{"compound": "La2GaBi4 intermetallic", "space_group": "P-4m2", "method": "r²SCAN+rVV10", "avg. Bader charge (La) [e]": 1.46, "avg. Bader charge (Ga) [e]": -0.16, "avg. Bader charge (Bi) [e]": -0.69}
{"compound": "rubidium lead manganese iodide (RbPbMn2I8)", "space_group": "P-3", "method": "r²SCAN+U+rVV10", "avg. Bader charge (Rb) [e]": 0.89, "avg. Bader charge (Pb) [e]": 1.01, "avg. Bader charge (Mn) [e]": 1.15, "avg. Bader charge (I) [e]": -0.53}
{"compound": "Ag3Zn3Ga2", "space_group": "C2/m", "method": "DFT (r2SCAN)", "avg. Bader charge (Ag) [e]": -0.23, "avg. Bader charge (Zn) [e]": 0.16, "avg. Bader charge (Ga) [e]": 0.11}
{"compound": "Ca3AgZn intermetallic", "space_group": "P2_1/m", "method": "DFT (r2SCAN)", "avg. Bader charge (Ca) [e]": 1.25, "avg. Bader charge (Ag) [e]": -2.39, "avg. Bader charge (Zn) [e]": -1.37}
{"compound": "Y3Co3Ga8 intermetallic", "space_group": "Immm", "method": "DFT (r2SCAN)", "avg. Bader charge (Y) [e]": 1.61, "avg. Bader charge (Co) [e]": -0.30, "avg. Bader charge (Ga) [e]": -0.49}
{"compound": "FePd8Au3", "space_group": "P-1", "method": "DFT (r2SCAN)", "avg. Bader charge (Fe) [e]": 0.91, "avg. Bader charge (Pd) [e]": -0.05, "avg. Bader charge (Au) [e]": -0.18}
{"compound": "Sr3PdAu3 intermetallic", "space_group": "C2/m", "method": "DFT (r2SCAN)", "avg. Bader charge (Sr) [e]": 1.39, "avg. Bader charge (Pd) [e]": -0.77, "avg. Bader charge (Au) [e]": -1.14}
{"compound": "Na3Cu4S4", "space_group": "Pbam", "method": "DFT (r2SCAN)", "avg. Bader charge (Na) [e]": 0.86, "avg. Bader charge (Cu) [e]": 0.42, "avg. Bader charge (S) [e]": -1.07}